DFT results

We ran MACE-MPA-0 (machine-learned potential) on Mo2CrMn3 (space group R-3m, rhombohedral) and found that its lowest optical phonon at the zone centre (negative if imaginary) is 56.10 cm⁻¹.
When ordered BeS0.5Se0.5 (space group P-4m2, tetragonal) (pressure: 3 GPa) is calculated with r2SCAN meta-GGA, the lowest optical phonon at the zone centre (negative if imaginary) is 191.6 cm⁻¹.
When Ba2Cd2Au4ZnAg (space group C222, orthorhombic) is calculated with DFT (PBEsol), the lowest optical phonon at the zone centre (negative if imaginary) is 27.57 cm⁻¹.
When carbon dioxide (CO2) (space group P4_2/mnm, tetragonal) (pressure: 6 GPa) is calculated with r²SCAN+D3(BJ), the lowest optical phonon at the zone centre (negative if imaginary) is 159.6 cm⁻¹.
When zirconium triselenide (ZrSe3) (space group P2_1/m, monoclinic) (-2% [010] uniaxial strain) is calculated with HSE06+D3(BJ), the lowest optical phonon at the zone centre (negative if imaginary) is 51.79 cm⁻¹.
We ran SevenNet-0 (machine-learned potential) on Sb2O2Se (space group I4/mmm, tetragonal) and found that its lowest optical phonon at the zone centre (negative if imaginary) is -60.95 cm⁻¹.
When RuGe2 (space group C2/m) (at 20 GPa) is calculated with r2SCAN meta-GGA, the lowest optical phonon at the zone centre (negative if imaginary) is 145.4 cm⁻¹.
We ran HSE06 hybrid DFT on delafossite PdCoO2 (space group R-3m, rhombohedral) (+1.5% [1-100] uniaxial strain, lateral dimensions fixed) and found that its lowest optical phonon at the zone centre (negative if imaginary) is 170.9 cm⁻¹.
We ran DFT (PBEsol) on full-Heusler TiCo2Ge (+2% (110) biaxial strain) and found that its lowest optical phonon at the zone centre (negative if imaginary) is 191.2 cm⁻¹.
We ran MACE-MPA-0 (machine-learned potential) on Ni3Si (space group Fm-3m) and found that its lowest optical phonon at the zone centre (negative if imaginary) is 199.6 cm⁻¹.
We ran HSE06 hybrid DFT on BaNi2Si (space group R-3m, rhombohedral) and found that its lowest optical phonon at the zone centre (negative if imaginary) is 53.52 cm⁻¹.
When NiO2F2 (space group P-1, triclinic) is calculated with r²SCAN+rVV10, the lowest optical phonon at the zone centre (negative if imaginary) is 162.4 cm⁻¹.
We ran PET-MAD-S 1.6 (machine-learned potential) on Ga3Al3P4Bi2 (space group Pmm2, orthorhombic) and found that its lowest optical phonon at the zone centre (negative if imaginary) is 41.44 cm⁻¹, its mean lattice thermal conductivity at 300 K is 11.53 W/(m K) and its mean lattice thermal conductivity at 300 K with a single isotope of each element is 11.62 W/(m K).
We ran r2SCAN meta-GGA on CuSn2GaO4 (space group C2/m, monoclinic) (+3% [001] uniaxial strain, lateral dimensions fixed) and found that its lowest optical phonon at the zone centre (negative if imaginary) is 67.79 cm⁻¹.
When BaCuZnAl (space group R3m, rhombohedral) is calculated with HSE06 hybrid DFT, the lowest optical phonon at the zone centre (negative if imaginary) is 59.11 cm⁻¹.
When HfMgAl2 (space group P4/mmm) is calculated with HSE06 hybrid DFT, the lowest optical phonon at the zone centre (negative if imaginary) is 201.2 cm⁻¹.
When Cs2TlInF6 (space group Fm-3m, cubic) is calculated with DFT (PBEsol), the lowest optical phonon at the zone centre (negative if imaginary) is -56.09 cm⁻¹.
When SrMgPt2Sn (space group I-4m2, tetragonal) is calculated with PET-MAD-S 1.6 (machine-learned potential), the lowest optical phonon at the zone centre (negative if imaginary) is 90.04 cm⁻¹.
We ran HISS on hcp Al (space group P63/mmc) (+1.6% uniaxial strain along [0001], other dimensions held) and found that its lowest optical phonon at the zone centre (negative if imaginary) is 141.7 cm⁻¹.
We ran PET-MAD-S 1.6 (machine-learned potential) on TiNbSiGe (space group Pmm2, orthorhombic) (remark: doubtful: it relaxed to a cell whose proportions differ from the given one's by over 8%) and found that its lowest optical phonon at the zone centre (negative if imaginary) is 154.8 cm⁻¹.
We ran AM05 on KO2F2 (space group C2/m, monoclinic) (remark: doubtful: it relaxed to a cell whose proportions differ from the given one's by over 8%) and found that its lowest optical phonon at the zone centre (negative if imaginary) is -29.39 cm⁻¹.
We ran DFT-LDA on Cu2HgPbTe4 (space group I-42m, tetragonal) and found that its lowest optical phonon at the zone centre (negative if imaginary) is 38.57 cm⁻¹.
When AgGaSSe (space group I2_12_12_1, orthorhombic) is calculated with SevenNet-0 (machine-learned potential), the lowest optical phonon at the zone centre (negative if imaginary) is 32.81 cm⁻¹.
We ran DFT (PBEsol) on ordered Ga0.2Al0.8As (space group R3m, rhombohedral) and found that its lowest optical phonon at the zone centre (negative if imaginary) is 46.64 cm⁻¹.
We ran PET-OMat-S (machine-learned potential) on Pd3AgCu2 (space group P-3m1) and found that its lowest optical phonon at the zone centre (negative if imaginary) is 48.06 cm⁻¹.
When BSb (space group P42/mnm) is calculated with DFT (PBEsol), the lowest optical phonon at the zone centre (negative if imaginary) is 27.54 cm⁻¹.
We ran r²SCAN+D3(BJ) on AgAlO2 (space group P63/mmc) (-1.5% biaxial strain in the (11-20) plane) and found that its lowest optical phonon at the zone centre (negative if imaginary) is 30.54 cm⁻¹, its mean electronic relative permittivity is 5.316 and its long-wavelength refractive index (mean over directions) is 2.306.
When NbRh3Al2 (space group P4/mmm, tetragonal) is calculated with DFT (PBEsol), the lowest optical phonon at the zone centre (negative if imaginary) is 114.5 cm⁻¹.
We ran PET-MAD-S 1.6 (machine-learned potential) on Fr2BaSrF6 (space group Fm-3m, cubic) (-1% (111) biaxial strain) and found that its lowest optical phonon at the zone centre (negative if imaginary) is -41.73 cm⁻¹.
When SnHg2STe2 (space group P3m1, trigonal) is calculated with r2SCAN meta-GGA, the lowest optical phonon at the zone centre (negative if imaginary) is 22.39 cm⁻¹.
When ScPt (space group Cmcm, orthorhombic) is calculated with DFT (PBEsol), the lowest optical phonon at the zone centre (negative if imaginary) is 79.60 cm⁻¹.
When K2LiTlCl6 (space group Fm-3m) is calculated with DFT (PBEsol), the lowest optical phonon at the zone centre (negative if imaginary) is -63.49 cm⁻¹, the mean electronic relative permittivity is 3.326, the long-wavelength refractive index (mean over directions) is 1.824 and the birefringence (extraordinary less ordinary index) is 0.000.